Simulation summary

DFT-r2SCAN predicts that BaCaO6SnZr (F-43m) has a conduction-band effective mass of 0.41 m0.
HSE06 with spin-orbit coupling where it matters gives smirnite (Bi2O5Te) a conduction-band effective mass of 0.92 m0.
r²SCAN+U+rVV10 predicts that Ca5Cl12Mn (C2/m) has a conduction-band effective mass of 3.80 m0.
r²SCAN+rVV10 predicts that C12H4B2Br2Cl4 (C2/c) has a conduction-band effective mass of 6.50 m0.